DFT results

r2SCAN+U run on NiCO3 (R-3c) finished: O-site Vzz = 12.0 ×10²¹ V/m², asymmetry parameter of the electric field gradient at O = 0.98, O NQCC (absolute value) = 7.45 MHz, highest O NQR frequency = 1.98 MHz
r²SCAN run on Cu2FeGeS4 (I-42m) finished: Ge-site Vzz = 0.58 ×10²¹ V/m², asymmetry parameter of the electric field gradient at Ge = 0.12, Ge NQCC (absolute value) = 2.73 MHz, highest Ge NQR frequency = 0.455 MHz, S-site Vzz = 12.2 ×10²¹ V/m², asymmetry parameter of the electric field gradient at S = 0.04
r²SCAN run on Ni7InP2 (I4/mmm) finished: In-site Vzz = -1.18 ×10²¹ V/m², asymmetry parameter of the electric field gradient at In = 0.00, In NQCC (absolute value) = 22.0 MHz, highest In NQR frequency = 3.67 MHz, P-site Vzz = 0.79 ×10²¹ V/m², asymmetry parameter of the electric field gradient at P = 0.00
r²SCAN run on Sc3Zr3NiTe2 (P-62m) finished: Sc-site Vzz = -2.62 ×10²¹ V/m², asymmetry parameter of the electric field gradient at Sc = 0.02, Sc NQCC (absolute value) = 14.0 MHz, highest Sc NQR frequency = 2.99 MHz, Zr-site Vzz = -5.18 ×10²¹ V/m², asymmetry parameter of the electric field gradient at Zr = 0.91